Simulation summary

Compound & Space group & Theory & Result \\
\hline
BaGeNa$_2$SSe$_3$ & Cm, #8 & SevenNet-0 (machine-learned potential) & conventional cell volume (16 atoms) 447.5 Å³ \\
B$_2$ReW$_2$ & P4/mnc, #128 & r2SCAN & unit cell volume 225.8 Å³; number of atoms in the cell 20 \\
silicon(IV) chloride & I-43m, #217 & LDA & cell volume 292.5 Å³; number of formula units Z 2 \\
Ag$_3$AuY$_2$ & P4mm, #99 & PET-OMat-S (machine-learned potential) & unit cell volume (Z = 1) 129.3 Å³; volume per atom 21.56 Å³ \\
Ni5CuSb2 & R-3m & PET-OMat-S (machine-learned potential) & unit-cell volume (hexagonal axes, Z = 3) 315.4 Å³ \\
GeNiPt$_2$ & Fmmm, #69 & PET-OMat-S (machine-learned potential) & unit cell volume 455.9 Å³; number of atoms in the cell 32; volume per atom 14.25 Å³ \\
Mn$_4$RuTa$_5$ & P4/mmm, #123 & r2SCAN & unit cell volume (Z = 1) 144.3 Å³; volume per atom 14.43 Å³ \\
Ga$_2$SSe & P6$_3$mc, #186 & revPBE+D3 & cell volume V 188.7 Å³; number of formula units Z 2 \\
CGe$_2$Pb$_3$ & I-4m2, #119 & r2SCAN & unit-cell volume (Z = 2) 326.4 Å³ \\
HfNbSi$_4$Ti$_2$ & Pmmm, #47 & MACE-MPA-0 (machine-learned potential) & volume of the conventional unit cell (8 atoms) 125.4 Å³ \\
Si$_2$TiZr & Pmm2, #25 & LDA & unit cell volume 61.91 Å³; number of formula units Z 1 \\
CeO$_8$Th$_3$ & R-3m, #166 & r2SCAN & unit cell volume (hexagonal axes) 1033 Å³; number of atoms in the cell 72 \\
Br$_6$MgTi & R-3, #148 & SevenNet-l3i5 (machine-learned potential) & cell volume V (hexagonal axes, Z = 3) 688.5 Å³ \\
LuNa$_5$O$_{16}$W$_4$ & I4$_1$/a, #88 & r2SCAN & conventional cell volume (Z = 4) 1450 Å³ \\
Ac2Be2O5 & C2/c & r2SCAN & unit cell volume 441.7 Å³; number of formula units Z 4 \\
Lu2Si2O7 & P43212 & r2SCAN & cell volume V 513.7 Å³; number of atoms in the cell 44 \\